First-principles data

| formula | space group | method | avg. distance from Ir to its 12 NNs [angstrom] | avg. distance from Co to its 12 NNs [angstrom] |
|---|---|---|---|---|
| V3Co2Ir | C2/m | r²SCAN | 2.610 | 2.575 |